| Formula | Space group | Case | Theory | Seebeck coefficient at 600 K and an electron concentration of 10¹⁹ cm⁻³ (scattering rate proportional to the DOS) [μV K⁻¹] | Thermopower at 600 K for 10¹⁹ cm⁻³ hole doping with a scattering rate proportional to the density of states [μV K⁻¹] |
|---|---|---|---|---|---|
| rhombohedral ScInSe2 | #166 | temperature: 600, bands: hse06, doping: 19 | Boltzmann transport with scattering in proportion to the density of states (r2SCAN's bands fitted to HSE06's, with spin-orbit coupling) | -244 | 164 |